Simulation summary

Within r2SCAN meta-GGA, Ba2Pd6SbAs in R-3m is found to have an energy above hull of 48 meV/atom, a cohesive energy of 4.12 eV/atom, a states at Fermi level of 0.52 per eV per atom, an unenhanced Sommerfeld coefficient of 12.3 mJ/(mol K²), a density of 8.02 g/cm³ and a formation energy with spin-orbit coupling of -0.701 eV/atom.

Within r2SCAN meta-GGA, GaVMg$_{14}$ in Amm2 is found to have an energy above hull of 67 meV/atom, a cohesive energy of 1.94 eV/atom, a states at Fermi level of 0.35 per eV per atom, an unenhanced Sommerfeld coefficient of 13.0 mJ/(mol K²) and a density of 2.24 g/cm³.

Within r2SCAN meta-GGA, Ga$_{2}$Zn$_{3}$Y$_{3}$ in Cmcm is found to have an energy above hull of 44 meV/atom, a cohesive energy of 3.38 eV/atom, a states at Fermi level of 0.41 per eV per atom, an unenhanced Sommerfeld coefficient of 7.68 mJ/(mol K²) and a density of 6.03 g/cm³.

epsilon-FeSi was studied in r2SCAN meta-GGA, where its isochoric heat capacity (50 K) equals 3.4 J/(mol K), its isochoric heat capacity (100 K) equals 16.6 J/(mol K), its isochoric heat capacity (200 K) equals 35.2 J/(mol K), its isochoric heat capacity (298 K) equals 42.2 J/(mol K), its isochoric heat capacity (600 K) equals 47.8 J/(mol K) and its isochoric heat capacity (1000 K) equals 49.2 J/(mol K). Measurements on it find a heat capacity of 11.6 cal/(mol K) (293 K).

Sc3BBi in Cmmm was studied in r2SCAN meta-GGA, where its energy above hull equals 78 meV/atom, its cohesive energy equals 4.70 eV/atom, its states at Fermi level equals 0.47 per eV per atom, its unenhanced Sommerfeld coefficient equals 5.50 mJ/(mol K²), its density equals 5.62 g/cm³ and its formation energy with spin-orbit coupling equals -0.568 eV/atom.

LaSF in P4/nmm was studied in r2SCAN meta-GGA, where its entropy at 298.15 K equals 87.60 J/(mol K).

InPtTi in P$\bar{6}$2m was studied in r2SCAN meta-GGA, where its energy above hull equals 57 meV/atom, its cohesive energy equals 4.94 eV/atom, its states at Fermi level equals 0.21 per eV per atom, its unenhanced Sommerfeld coefficient equals 1.44 mJ/(mol K²), its density equals 11.26 g/cm³ and its formation energy with spin-orbit coupling equals -0.680 eV/atom.

TiV2Al4 in I4/mmm was studied in r2SCAN meta-GGA, where its cohesive energy equals 4.39 eV/atom, its states at Fermi level equals 0.38 per eV per atom, its unenhanced Sommerfeld coefficient equals 6.23 mJ/(mol K²) and its density equals 4.04 g/cm³.

Within PBEsol+DMFT, WC-type VN is found to have an electronic heat capacity coefficient γ of 0.514 mJ/(mol K²). When VN (B1, Fm-3m) is measured, the Sommerfeld coefficient is 8.6 mJ/(mol K²) (low-temperature specific heat).

Within r2SCAN+rVV10, harmonic, In$_{4}$Te$_{5}$ in P$\bar{3}$m1 is found to have a ratio of the lowest phonon gap's upper edge to its lower (1 if there is no gap) by r2SCAN of 1, a zero-point energy by r2SCAN of 17.0 meV per atom and a vibrational entropy at 298 K by r2SCAN of 433.8 J/(mol K).

Within r2SCAN meta-GGA, Au$_{8}$Al$_{3}$ alloyed with Ni at 6 of 32 Au positions (remark: it fails the test of stability) is found to have a volume change on forming from the elements of -2.53 %, a heat of formation of -0.2778 eV/atom and an energy above competing phases of 0.0515 eV/atom.

Within r2SCAN meta-GGA, AgTiZr in I4mm is found to have an energy above hull of 30 meV/atom, a cohesive energy of 4.47 eV/atom, a states at Fermi level of 0.50 per eV per atom, an unenhanced Sommerfeld coefficient of 3.57 mJ/(mol K²) and a density of 7.14 g/cm³.